Calculated properties

With PBEsol, we obtain for monoclinic AlInSi$_2$O$_7$ (space group No. 5) (remark: doubtful) a hole effective mass (harmonic mean over directions) of 1.568 m₀.